## trigonal Nb2CH (#156)
GGA-PBEsol results
phonon-limited resistivity along the most conductive direction at room temperature: 9.53 μΩ-cm
maximum-to-minimum directional resistivity ratio: 1.01
phonon-limited electrical resistivity at 77 K from the Ziman formula: 0.89 μΩ-cm
relative temperature coefficient of the electron-phonon resistivity, d(ln ρ)/dT, at room temperature: 0.433 % per K
Drude scattering time τ at room temperature: 17.3 fs
ħω_p (PBEsol): 5.44 eV

## CoNi2Pd (P4/mmm)
GGA-PBEsol results
phonon-limited resistivity along the most conductive direction at room temperature: 2.32 μΩ-cm
average transport spin polarization P (phonon scattering only): 88 %
magnitude of the mean phonon-limited current spin polarization: 88 %
highest spin polarisation of the phonon-limited conductivity along any direction: 89 %

## orthorhombic Sn2Cu4Tb3Ge2 (#71)
r²SCAN results
phonon-limited resistivity along the most conductive direction at room temperature: 12.26 μΩ-cm

## monoclinic Bi2Pt3Se2 (#12)
r²SCAN results
phonon-limited resistivity along the most conductive direction at room temperature: 66.43 μΩ-cm
maximum-to-minimum directional resistivity ratio: 2.10
r2SCAN electron-phonon resistivity at 77 K in the Ziman approximation: 20.16 μΩ-cm
temperature coefficient of resistivity (TCR) due to electron-phonon scattering at room temperature, calculated with r2SCAN: 0.338 % per K
r2SCAN Drude scattering time τ at room temperature: 5.7 fs
intraband plasma energy at the r2SCAN level: 3.17 eV